We ran r2SCAN+rVV10 on cubic Cu3TaTe4 (copper tantalum telluride) (P-43m, cubic) and found that its specific heat at constant volume at 298 K is 0.217 kJ/(kg K).
We ran DFT (r2SCAN) on orthorhombic Na2SiO3 (disodium metasilicate) (Cmc2_1, orthorhombic) and found that its specific heat at constant volume at 298 K is 0.890 kJ/(kg K).